Calculated properties

1. Cs2RbGaF6 (space group R-3): SevenNet-0 (machine-learned potential) unit cell volume (hexagonal axes) 608.9 Å³, number of formula units Z 3, volume per atom 20.30 Å³
2. ZrPdSn (space group P6_3mc): AM05 unit cell volume 117.5 Å³, number of atoms in the cell 6
3. gamma-Ge3N4 (space group Fd-3m): OFR2 unit cell volume (Z = 8) 559.4 Å³, volume per atom 9.990 Å³
4. rock-salt TlCl (space group Fm-3m): PET-OMAD-S (machine-learned potential) unit cell volume 253.7 Å³, number of atoms in the cell 8, volume per atom 31.71 Å³
5. α-GeTe (space group R3m): PW91 unit cell volume (hexagonal axes, 6 atoms) 168.6 Å³
6. Cs3SrCa2Bi3 (space group Cmme): GGA-PBE unit cell volume (36 atoms) 1731 Å³
7. AlTeF (space group P-1): r²SCAN+D3(BJ) unit cell volume (Z = 2) 135.8 Å³
8. KBiHf2O6 (space group R3): MACE-MPA-0 (machine-learned potential) unit cell volume (hexagonal axes, 30 atoms) 431.6 Å³
9. Ti2Nb4Al4C9 (space group R-3m): r²SCAN unit cell volume (hexagonal axes) 628.1 Å³, number of formula units Z 3
10. Ag2ThAu2Se4 (space group C2/m): GGA-PBEsol unit cell volume 389.4 Å³, number of atoms in the cell 18
11. Ta3W5 (space group Pmmm): EAM (force field) unit cell volume (Z = 1) 132.2 Å³
12. Pd5In (space group R32): GGA-PBEsol unit cell volume (hexagonal axes) 274.9 Å³, number of formula units Z 3, volume per atom 15.27 Å³
13. AlBNAs (space group P-6m2): PBE+D3 unit cell volume 62.76 Å³, number of atoms in the cell 4
14. Ni2Sc2Te5 (space group C2/m): r²SCAN+rVV10 unit cell volume (54 atoms) 1409 Å³, volume per atom 26.09 Å³
15. TiMo2ReTe8 (space group P-6m2): LDA unit cell volume 292.4 Å³, number of formula units Z 1
16. Gd7Cu16UO32 (space group P2): r²SCAN+U unit cell volume 625.0 Å³, number of formula units Z 1, volume per atom 11.16 Å³